Calculations on SrCa3Ni (Pnma) with r2SCAN, with independent particles yield a film's extinction coefficient k at 365 nm of 1.75 and a film's refractive index n at 365 nm of 0.75. With r2SCAN+U+rVV10, we obtain for Li2MnBr5 (Cm) a distance to the next valence band of its spin of 0.01 eV.